With HSE06 + SOC, we obtain for Hg0.5625Zn0.4375Se/Hg0.6875Mg0.3125S on InP(001) a conduction band offset E_c(Hg0.6875Mg0.3125S) − E_c(Hg0.5625Zn0.4375Se) of 0.119 eV, a valence band offset E_v(Hg0.5625Zn0.4375Se) − E_v(Hg0.6875Mg0.3125S) of 0.491 eV, a computed bandgap of Hg0.5625Zn0.4375Se of 0.690 eV and a computed bandgap of Hg0.6875Mg0.3125S of 1.300 eV. Calculations on the AlGaSb (43.75% Al)–InAs heterointerface on InAs0.75Sb0.25(001) with HSE06 + SOC yield a conduction band offset E_c(InAs) − E_c(Al0.4375Ga0.5625Sb) of -1.212 eV, a valence band offset E_v(Al0.4375Ga0.5625Sb) − E_v(InAs) of 0.325 eV, a computed bandgap of Al0.4375Ga0.5625Sb of 1.011 eV and a computed bandgap of InAs of 0.124 eV.